Within DFT (r2SCAN), Cm$_4$Se$_7$S in P1 is found to have a mean atomic volume of 24 Å^3/atom.
SnPtS2Se2 in C2/m (-0.8% uniaxial strain along [001]) was studied in r2SCAN+D3(BJ), where its mean atomic volume equals 23 Å^3/atom.
KIF$_6$ in R$\bar{3}$m was studied in DFT (LDA), where its mean atomic volume equals 16 Å^3/atom.
Ru$_5$NbHf$_2$B$_2$ in P4/mbm was studied in DFT (r2SCAN), where its mean atomic volume equals 14 Å^3/atom.